Q: What does PBE0 give for hexagonal Gd2O3 (remark: other calculations of this phase find no net moment)?
A: The total spin moment is 14.0 μB per formula unit.

Q: What does r2SCAN+U+rVV10 give for Br7SeV3 in Cm?
A: The total spin moment is 0.00 μB per formula unit.

Q: What does CAM-B3LYP give for F6HoLiRb2 in Fm-3m (remark: another spin order may be lower)?
A: The total spin moment is 4.0 μB per formula unit.

Task: estimate the r2SCAN+rVV10 result for C18H28CoF6O6 in P-1.
Answer: total spin moment 3.00 μB per formula unit